Computed values

Within the RPA on a reaction (on r2SCAN's orbitals), Pd6SnGeSb (P-6) (reaction: uptake_S) is found to have an energy given off on taking up solid S by the RPA of 0.29 eV per S atom.